Crystal; Space group; Theory; Result
SnSe3; P4/mmm; vdW-DF3-opt1; conventional cell volume (Z = 1) 97.14 Å³
Hf16AgC12S8; P-3m1; DFT (r2SCAN); conventional cell volume (37 atoms) 574.2 Å³
Ni2Ga3; P-3m1; DFT (r2SCAN); "conventional cell volume 67.91 Å³; number of atoms in the cell 5"
PtSnBr6; R-3; rev-vdW-DF2; "conventional cell volume (hexagonal axes) 743.5 Å³; number of atoms in the cell 24; volume per atom 30.98 Å³"
La4Ni2C5; Pmm2; DFT (r2SCAN); "conventional cell volume 186.6 Å³; number of formula units Z 1; volume per atom 16.96 Å³"
CrCo5Ge2; P4/mmm; DFT-PBE; "conventional cell volume 93.28 Å³; number of atoms in the cell 8; volume per atom 11.66 Å³"
Mn2TaSe4; P-1; DFT (r2SCAN); "conventional cell volume (Z = 2) 296.7 Å³; volume per atom 21.19 Å³"
Fe2PtMn9; P4/mmm; SevenNet-0 (machine-learned potential); "conventional cell volume 135.4 Å³; number of formula units Z 1; volume per atom 11.28 Å³"